Calculations on orthorhombic Y2TiO5 with DFT (r2SCAN) (remark: without LO-TO splitting) yield a highest phonon wavenumber at q = 0 (without LO–TO splitting) of 861 cm-1.